crystal  space group  case  theory  remark  (PF/τ)_max (600 K, abs(S) ≥ 100 μV/K) [×10¹⁰ W/(m K² s)]
Cd4TeSe3  P-43m  holes  r2SCAN with spin–orbit coupling  The undoped crystal's own electrons and holes change the coefficient by 10 μV/K or more up to 10¹⁸ per cm³ at 900 K, and the second set's often at heavier doping and lower temperature too. Those values hang on the gap, and on giving electrons and holes the same relaxation time. r2SCAN usually makes a gap too narrow. HSE06 gives these bands a gap of 1.21 eV  20